DFT results

r2SCAN meta-GGA predicts that intermetallic Ag<sub>2</sub>Ga<sub>3</sub>Al<sub>4</sub> (C2/m) has a mean Bader charge on silver atoms of -0.57 e, a mean Bader charge on gallium atoms of -0.34 e and a mean Bader charge on aluminum atoms of 0.54 e.
r2SCAN meta-GGA predicts that the thallium silver scandium fluoride Tl<sub>2</sub>AgScF<sub>6</sub> (Fm-3m) has a mean Bader charge on thallium atoms of 0.89 e, a mean Bader charge on silver atoms of 0.80 e, a mean Bader charge on scandium atoms of 2.22 e and a mean Bader charge on fluorine atoms of -0.80 e.
r2SCAN meta-GGA predicts that intermetallic YNiCu (P-6m2) has a mean Bader charge on yttrium atoms of 1.70 e, a mean Bader charge on nickel atoms of -0.93 e and a mean Bader charge on copper atoms of -0.77 e.
r2SCAN meta-GGA gives Li<sub>3</sub>B<sub>5</sub>O<sub>8</sub>(OH)<sub>2</sub> (P4<sub>1</sub>2<sub>1</sub>2) a mean Bader charge on lithium atoms of 0.91 e, a mean Bader charge on hydrogen atoms of 0.61 e, a mean Bader charge on boron atoms of 2.43 e and a mean Bader charge on oxygen atoms of -1.61 e.
r2SCAN meta-GGA predicts that Ca2Pd3Au9 (C222) has a mean Bader charge on calcium atoms of 1.49 e, a mean Bader charge on palladium atoms of -0.01 e and a mean Bader charge on gold atoms of -0.33 e.
r2SCAN+rVV10 gives C<sub>5</sub>H<sub>8</sub>BrCuF<sub>2</sub>NO<sub>2</sub> (P2<sub>1</sub>/m) a mean Bader charge on fluorine atoms of -0.76 e.
r2SCAN+rVV10 gives Sr2CaSnN (P4/mmm) a mean Bader charge on strontium atoms of 1.33 e, a mean Bader charge on calcium atoms of 1.37 e, a mean Bader charge on tin atoms of -2.05 e and a mean Bader charge on nitrogen atoms of -1.98 e.
r2SCAN meta-GGA gives Sc2CoPd (P4/mmm) a mean Bader charge on scandium atoms of 1.51 e, a mean Bader charge on cobalt atoms of -1.47 e and a mean Bader charge on palladium atoms of -1.54 e.
r2SCAN meta-GGA gives MoPdPt (Pmmm) a mean Bader charge on molybdenum atoms of 0.99 e, a mean Bader charge on palladium atoms of -0.34 e and a mean Bader charge on platinum atoms of -0.65 e.
r2SCAN+rVV10 predicts that intermetallic RbMg<sub>2</sub>TlBi<sub>2</sub> (P4mm) has a mean Bader charge on rubidium atoms of 0.74 e, a mean Bader charge on magnesium atoms of 1.50 e, a mean Bader charge on thallium atoms of 0.22 e and a mean Bader charge on bismuth atoms of -1.97 e.
r2SCAN meta-GGA gives intermetallic YGa<sub>5</sub>Al (P4/mmm) a mean Bader charge on yttrium atoms of 1.56 e, a mean Bader charge on gallium atoms of -0.59 e and a mean Bader charge on aluminum atoms of 1.41 e.
r2SCAN meta-GGA predicts that the lanthanum copper arsenide LaCuAs<sub>2</sub> (Fmm2) has a mean Bader charge on lanthanum atoms of 1.60 e, a mean Bader charge on copper atoms of 0.12 e and a mean Bader charge on arsenic atoms of -0.86 e.
r2SCAN meta-GGA predicts that the lithium barium copper fluoride LiBaCuF<sub>6</sub> (P312) has a mean Bader charge on lithium atoms of 0.92 e, a mean Bader charge on barium atoms of 1.77 e, a mean Bader charge on copper atoms of 1.76 e and a mean Bader charge on fluorine atoms of -0.74 e.
r2SCAN+rVV10 gives the rubidium sodium neptunium sulfide Rb<sub>2</sub>NaNp<sub>3</sub>S<sub>8</sub> (Pc) a mean Bader charge on rubidium atoms of 0.84 e, a mean Bader charge on sodium atoms of 0.86 e, a mean Bader charge on neptunium atoms of 2.04 e and a mean Bader charge on sulfur atoms of -1.08 e.
r2SCAN meta-GGA gives YbBi2O4I (P4/mmm) a mean Bader charge on ytterbium atoms of 2.20 e, a mean Bader charge on bismuth atoms of 1.83 e, a mean Bader charge on oxygen atoms of -1.30 e and a mean Bader charge on iodine atoms of -0.65 e.
r2SCAN meta-GGA predicts that Y6Ge2PS3 (C2/m) has a mean Bader charge on yttrium atoms of 1.79 e, a mean Bader charge on germanium atoms of -2.06 e, a mean Bader charge on phosphorus atoms of -1.97 e and a mean Bader charge on sulfur atoms of -1.55 e.